First-principles data

At the LDA level, WS3 in P4/ncc, No. 130 shows a unit-cell volume of 361.3 Å³ and a number of atoms in the cell of 16. At the r²SCAN level, TlAsTe2 in R-3m, No. 166 shows a unit cell volume (hexagonal axes) of 372.4 Å³ and a number of formula units Z of 3. According to r2SCAN+rVV10, LiNbN2 in Pnma, No. 62 has a unit cell volume of 186.9 Å³ and a number of formula units Z of 4. At the r²SCAN level, Mn17Fe12 in I-43m shows a unit cell volume (58 atoms) of 761.5 Å³. According to r²SCAN, Y2RhSi in Amm2, No. 38 has a unit cell volume of 175.4 Å³, a number of formula units Z of 2 and a volume per atom of 21.93 Å³. According to optB86b-vdW, CuZn2ScSe4 in I-42m has a cell volume V of 379.1 Å³ and a number of formula units Z of 2. At the r²SCAN level, MnScZrS4 in Imma, No. 74 shows a unit cell volume of 593.9 Å³, a number of atoms in the cell of 28 and a volume per atom of 21.21 Å³. According to r²SCAN, Ca3Hf5C5O3 in R3m has a volume of the conventional unit cell (hexagonal axes) of 626.4 Å³ and a number of atoms in the cell of 48.